{"formula": "D019 Fe₃Sn", "xc": "r2SCAN", "total spin moment [μB per formula unit]": 7.98}
{"formula": "Hf10FeSb5", "sg": "I422", "xc": "r2SCAN", "total magnetic moment per formula unit [μB]": 0.00}
{"formula": "CoPdNi₄", "sg": "#12", "xc": "PBEsol", "remark": "another spin order may be lower", "net magnetisation per formula unit [μ_B]": 4.61}
{"formula": "YPd₅Hg₄", "sg": "#65", "xc": "r2SCAN", "total magnetic moment [μB/formula unit]": 0.00}
{"formula": "BaSr₂RuO₆", "sg": "#4", "xc": "r2SCAN", "magnetic moment [μB per formula unit]": 0.00}
{"formula": "cubic perovskite KMnF₃", "xc": "PBE+U", "remark": "in its own antiferromagnetic order", "magnetic moment per formula unit [μB]": 0.00}
{"formula": "Chevrel-phase Li₂Mo₃S₄", "xc": "r2SCAN", "net moment per formula unit [μB]": 0.00}
{"formula": "Sc₄SeS₂", "sg": "#63", "xc": "r2SCAN+rVV10", "magnetic moment [μB per formula unit]": 0.00}
{"formula": "suzukiite (BaVSi₂O₇)", "xc": "r2SCAN", "remark": "other calculations of this phase find no net moment", "magnetic moment [μB/formula unit]": 1.00}
{"formula": "NaMnO₂", "sg": "#141", "xc": "r2SCAN+U", "magnetic moment per formula unit [μB]": 0.00}
{"formula": "CsNaCrF₆", "sg": "#216", "xc": "r2SCAN+U", "remark": "the magnetic order is undecided", "total spin moment [μB/formula unit]": 2.00}
{"formula": "CaNi₂Ge₂", "sg": "#139", "xc": "r2SCAN+rVV10", "total spin moment per formula unit [μB]": 0.00}
{"formula": "CuAlP₂Se₆", "sg": "#1", "xc": "r2SCAN+rVV10", "magnetic moment per formula unit [μB]": 0.00}
{"formula": "YPdAs", "sg": "#62", "xc": "r2SCAN", "magnetic moment [μB/formula unit]": 0.00}
{"formula": "AlMo₂(BO₃)₃", "sg": "#15", "xc": "r2SCAN+U", "magnetic moment [μB per formula unit]": 0.00}
{"formula": "Cs₂ZnTe₂", "sg": "#72", "xc": "r2SCAN+rVV10", "net magnetic moment [μB per formula unit]": 0.00}
{"formula": "MnTiTa₁₃W₁₃O₇₇", "sg": "#146", "xc": "r2SCAN+rVV10", "magnetic moment [μB per formula unit]": 0.00}
{"formula": "Ir3Ni4", "sg": "Imm2", "xc": "r2SCAN", "remark": "another spin order may be lower", "total spin moment [μB/formula unit]": 3.44}
{"formula": "Ca₂MgTe₃", "sg": "#166", "xc": "r2SCAN+rVV10", "total magnetic moment [μB/formula unit]": 0.00}
{"formula": "Ca₂GaTaO₆", "sg": "#14", "xc": "r2SCAN", "total magnetic moment per formula unit [μB]": 0.00}
{"formula": "GdAg2Hg4", "sg": "I4/mmm", "xc": "r2SCAN", "magnetic moment [μB per formula unit]": 0.00}
{"formula": "CsNa₂AsO₄", "sg": "#11", "xc": "r2SCAN+rVV10", "magnetic moment [μB/formula unit]": 0.00}
{"formula": "ScFeCo₂C", "sg": "#123", "xc": "r2SCAN", "total spin moment per formula unit [μB]": 0.00}
{"formula": "Hf₂VS₄Se₂", "sg": "#8", "xc": "rev-vdW-DF2", "remark": "another spin order may be lower", "total magnetic moment [μB/formula unit]": 1.07}
{"formula": "CuSO₄·5H₂O", "sg": "#2", "xc": "r2SCAN+U+rVV10", "magnetic moment [μB/formula unit]": 1.00}
{"formula": "Pr₂Co₁₂P₇", "sg": "#174", "xc": "r2SCAN", "remark": "4f moments left out", "magnetic moment [μB per formula unit]": 9.42}
{"formula": "Mg₂Ge₂O₄(O₂)", "sg": "#51", "xc": "r2SCAN", "net magnetic moment [μB/formula unit]": 0.00}
{"formula": "Rb₃ReN₃", "sg": "#14", "xc": "r2SCAN", "magnetic moment per formula unit [μB]": 0.00}
{"formula": "VMnSi₄", "sg": "#181", "xc": "r2SCAN", "net magnetic moment [μB/formula unit]": 0.00}
{"formula": "KNiAlF₆", "sg": "#74", "xc": "PBE+U", "total spin moment per formula unit [μB]": 0.00}
{"formula": "NaCu₂VS₄", "sg": "#111", "xc": "r2SCAN", "magnetic moment [μB per formula unit]": 0.00}
{"formula": "Mn3VI8", "sg": "R-3m", "xc": "r2SCAN+U+rVV10", "magnetic moment per formula unit [μB]": 0.00}